* trigonal Pd₉InSb₂ (P-3m1): MACE-MPA-0 (machine-learned potential) shear modulus (Hill average) 44.45 GPa, Young's modulus (Hill average) 120.6 GPa, elastic constant C11 205.8 GPa, elastic constant C12 110.8 GPa, elastic constant C13 103.7 GPa, elastic constant C33 210.4 GPa